| formula | symmetry | system | functional | remark | result |
|---|---|---|---|---|---|
| Ca₆Pd₅RhF₂₄ | Fmmm, #69 | - | HSE06 | the magnetic order is undecided | magnetization M 0.03 μB per atom |
| Bi₂S₂ICl | P3m1, #156 | - | LDA | - | mh* (harmonic average over directions) 1.667 mₑ |
| Ge–Sb–Te–Se glass (23 at.% Ge, 12 at.% Sb, 56 at.% Te and 9 at.% Se) | - | - | r²SCAN+rVV10 | a learned potential made the glass | density 5.433 g/cc; E-modulus 21.205 GPa; mean coordination number 2.677; mean bond length 2.703 Å; formation energy E_f 0.004 eV/atom |
| Mg₅Zn₄Al₄ | I4/m, #87 | - | r2SCAN | - | DOS at EF 0.35 per eV per atom |
| Cu₃Si₂ | R-3m, #166 | - | r2SCAN | - | volume-specific absorption cross-section σ_abs/V of a small sphere in H₂O (400–700 nm) 9.3 μm²/μm³; volume-specific absorption cross-section σ_abs/V of a small sphere in H₂O (700–1350 nm) 3.2 μm²/μm³ |
| BiB₂O₄(OH) | P3₁, #144 | - | r2SCAN | without LO-TO splitting | highest-frequency Γ mode without LO–TO splitting 3574 cm⁻¹ |
| LaCuSi | P6₃/mmc, #194 | - | r2SCAN | - | density 5.94 g/cc; energy above the lowest-energy combination of other phases -42 meV atom⁻¹; cohesive energy of the solid 4.84 eV/atom; total density of states (TDOS) at EF 0.28 per eV per atom |
| InGeS₃ | C2/m, #12 | under 1.5 GPa pressure | rev-vdW-DF2 | - | effective mass of electrons 0.29 mₑ |
| CoAu2Zn8 | Immm | - | r2SCAN | - | stiffness coefficient c11 181 GPa; stiffness coefficient c12 90.8 GPa; stiffness coefficient c13 106 GPa; stiffness coefficient c22 116 GPa; stiffness coefficient c23 93.3 GPa; stiffness coefficient c33 139 GPa |
| Hf3RuCu2 | P4/mmm | - | r2SCAN | - | N(EF) including spin-orbit coupling 0.61 per eV per atom; binding energy per atom relative to free atoms (SOC included) 5.68 eV/atom |
| Pd₂Au₆Ga | P-1, #2 | - | r2SCAN | - | interband imaginary permittivity ε″ at 0.5 eV 70; interband imaginary permittivity ε″ at 0.75 eV 27; interband imaginary permittivity ε″ at 1 eV 13; interband imaginary permittivity ε″ at 1.25 eV 9.9; interband imaginary permittivity ε″ at 1.5 eV 11; interband imaginary permittivity ε″ at 2 eV 11 |
| TiVO₄ | Pmc2₁, #26 | biaxially strained by -0.75% in the (001) plane | PBEsol+U | - | maximum site-projected spin moment 1.063 μ_B |
| ordered Ga₀.₂Al₀.₈Sb | I-4, #82 | - | r2SCAN | - | density 4.45 g/cc; energy above the lowest-energy combination of other phases 2 meV atom⁻¹; cohesive energy of the solid 3.25 eV/atom |
| Cu₂Ga₂Te₃S | C2, #5 | conduction electrons | HSE06 + spin-orbit coupling | - | maximum power factor divided by relaxation time at 300 K 7.0 ×10¹⁰ W/(m K² s); maximum power factor divided by relaxation time at 600 K 24 ×10¹⁰ W/(m K² s); maximum power factor divided by relaxation time at 900 K 44 ×10¹⁰ W/(m K² s) |
| InGaTe2 | - | neutral Te-on-Ga antisite in a sheet, 36-atom cell | r2SCAN | - | calculated widest gap in the density of states around EF 0.574 eV; calculated E_gap (HOMO-LUMO) 0.000 eV |
| Rh2As | Fm-3m | (110) surface | r2SCAN | - | surface energy σ 1.64 J/m^2 |
| (001) YNi₄As₂ surface | P4₂/mnm, #136 | thickness t = 5.6 Å | MACE-MPA-0 (machine-learned potential) | - | surface energy σ 1.47 J/m^2 |
| Yb3Ni13B2 | P6/mmm | - | r2SCAN | - | 5d-projected electron count per Yb site in the occupied bands 2.3; DOS-weighted average of E − EF over occupied Yb 5d states -3.27 eV; 4f-projected electron count per Yb site in the occupied bands 13.5; DOS-weighted average of E − EF over occupied Yb 4f states -0.67 eV; 3d-projected electron count per Ni site in the occupied bands 8.8; DOS-weighted average of E − EF over occupied Ni 3d states -2.05 eV |
| WO₂Cl₂ (tungsten dichloride dioxide) | Pmc2₁, #26 | - | rVV10 | - | lowest ω_opt(Γ) (< 0 if imaginary) 40.82 cm⁻¹ |
| CaAuP | P6₃/mmc, #194 | hole transport | r²SCAN + spin-orbit coupling | The undoped crystal's own electrons and holes change the coefficient by 10 μV/K or more up to 10²⁰ per cm³ at 300 K, up to 10²⁰ at 600 K and up to 10²⁰ at 900 K, and the second set's often at heavier doping and lower temperature too. Those values, of which some even have their sign reversed, hang on the overlap, and on giving electrons and holes the same relaxation time. r2SCAN can close a real gap | absolute Seebeck coefficient S(T = 300 K) at doping level N = 1e+18 cm⁻³ -3 μV/K; absolute Seebeck coefficient S(T = 300 K) at doping level N = 1e+19 cm⁻³ -1 μV/K; absolute Seebeck coefficient S(T = 300 K) at doping level N = 1e+20 cm⁻³ 3 μV/K; absolute Seebeck coefficient S(T = 300 K) at doping level N = 1e+21 cm⁻³ 18 μV/K |
| Ba₃SnS₅ | I4/mcm, #140 | - | r²SCAN+rVV10 | - | electron eff. mass (ab plane) 0.81 mₑ; electron effective mass along [001] 0.89 mₑ |
| MgSn(BO₃)₂ | R-3, #148 | - | r2SCAN | - | density 4.52 g/cc; energy above the lowest-energy combination of other phases -22 meV atom⁻¹; cohesive energy of the solid 5.95 eV/atom |
| Li7NpO6 | R3 | - | r²SCAN+U | - | average Bader volume of Li 3.0 Å3; average Bader volume of Np 15.2 Å3; average Bader volume of O 17.5 Å3 |
| TiAl₃/Si(110) Schottky junction | - | - | r2SCAN | - | interface energy 0.92 J/m^2 |